Simulation summary

Ba₄Tl₃InBi₃As (Cm)
functional: DFT (r2SCAN)
longitudinal sound velocity vl (polycrystalline): 2.654 km/s
speed of sound (shear waves, polycrystal): 1.489 km/s
Debye temperature from elastic wave velocities: 145.7 K

Li₃EuBi₂S₆ (C2/m)
functional: DFT-PBEsol
longitudinal sound velocity vl (polycrystalline): 3.824 km/s
speed of sound (shear waves, polycrystal): 2.137 km/s
Debye temperature from elastic wave velocities: 258.2 K

CdIn₂SiAs₂P₂ (Fmm2)
functional: DFT-PBEsol
longitudinal sound velocity vl (polycrystalline): 4.708 km/s
speed of sound (shear waves, polycrystal): 2.545 km/s
Debye temperature from elastic wave velocities: 291.4 K

MgZrCo₄ (F4̄3m)
functional: MACE-MPA-0 (machine-learned potential)
longitudinal sound velocity vl (polycrystalline): 5.478 km/s
speed of sound (shear waves, polycrystal): 2.728 km/s
Debye temperature from elastic wave velocities: 381.7 K

Ti3Ru2PtFe3Al3 (Imm2)
functional: DFT (r2SCAN)
longitudinal sound velocity vl (polycrystalline): 6.666 km/s
speed of sound (shear waves, polycrystal): 3.748 km/s
Debye temperature from elastic wave velocities: 526.0 K

MnIr2Ga (Fm-3m)
functional: MACE-MPA-0 (machine-learned potential)
longitudinal sound velocity vl (polycrystalline): 4.664 km/s
speed of sound (shear waves, polycrystal): 2.118 km/s
Debye temperature from elastic wave velocities: 294.5 K

Mn₂AlSi (P4/mmm)
functional: DFT-PBEsol
longitudinal sound velocity vl (polycrystalline): 7.127 km/s
speed of sound (shear waves, polycrystal): 3.639 km/s
Debye temperature from elastic wave velocities: 537.4 K

Y₂Co₂RhPb (C2/m)
functional: DFT-PBEsol
longitudinal sound velocity vl (polycrystalline): 4.328 km/s
speed of sound (shear waves, polycrystal): 2.101 km/s
Debye temperature from elastic wave velocities: 269.4 K

CsKFeGeTe₄ (I222)
functional: DFT-PBEsol
longitudinal sound velocity vl (polycrystalline): 2.467 km/s
speed of sound (shear waves, polycrystal): 1.317 km/s
Debye temperature from elastic wave velocities: 135.8 K

InGaAlAs₃ (Cm)
functional: DFT-PBEsol
longitudinal sound velocity vl (polycrystalline): 4.772 km/s
speed of sound (shear waves, polycrystal): 2.680 km/s
Debye temperature from elastic wave velocities: 306.1 K

In₂MnZnF₆ (Fm3̄m)
functional: MACE-MPA-0 (machine-learned potential)
longitudinal sound velocity vl (polycrystalline): 4.587 km/s
speed of sound (shear waves, polycrystal): 2.360 km/s
Debye temperature from elastic wave velocities: 315.1 K

YAuPd₄ (F4̄3m)
functional: DFT-PBEsol
longitudinal sound velocity vl (polycrystalline): 4.591 km/s
speed of sound (shear waves, polycrystal): 2.356 km/s
Debye temperature from elastic wave velocities: 306.0 K

MgNi4Sb (F-43m)
functional: PET-OMat-S (machine-learned potential)
longitudinal sound velocity vl (polycrystalline): 4.922 km/s
speed of sound (shear waves, polycrystal): 2.430 km/s
Debye temperature from elastic wave velocities: 340.3 K

Sc₃AlAsS₃ (Immm)
functional: DFT-PBEsol
longitudinal sound velocity vl (polycrystalline): 6.419 km/s
speed of sound (shear waves, polycrystal): 3.615 km/s
Debye temperature from elastic wave velocities: 458.6 K

W₃Pb (Pm3̄n), with the lattice vectors of W₃Ge
functional: PET-OMAD-S (machine-learned potential)
longitudinal sound velocity vl (polycrystalline): 5.288 km/s
speed of sound (shear waves, polycrystal): 2.597 km/s
Debye temperature from elastic wave velocities: 350.9 K

Rb₃Sc₃Te₄Se₂ (C2/m)
functional: DFT-PBEsol
longitudinal sound velocity vl (polycrystalline): 3.611 km/s
speed of sound (shear waves, polycrystal): 2.082 km/s
Debye temperature from elastic wave velocities: 219.6 K